DFT results

## As3 Pd4 Sb1 Sr2 (P-4m2, No. 115)
HSE06 results
calculated Eg (with SOC): 0.00 eV

## Sr0.65Ca0.35WO4 (I41/a, No. 88), random substitutional alloy
HSE06 results
calculated Eg (with SOC): 5.88 eV
calculated band gap bowing parameter: 0.09 eV

## Ta2MoS6 (C2/m)
r2SCAN+rVV10 results
calculated Eg (with SOC): 0.00 eV

## MgAu6Zn6 (P6/mmm)
r2SCAN results
calculated Eg (with SOC): 0.00 eV